Pt$_{3}$Ir$_{2}$Ni$_{4}$ [C2/m] / DFT-r2SCAN / plasma energy 5.46 eV / √⟨v_F²⟩ 4.05 ×10⁵ m/s / electrical resistivity times electron MFP 7.90 ×10⁻¹⁶ Ω m² / minimum plasma energy ħω_p 4.82 eV / largest principal plasma frequency 6.29 eV / ρ × λ (best axis) 6.14 ×10⁻¹⁶ Ω m²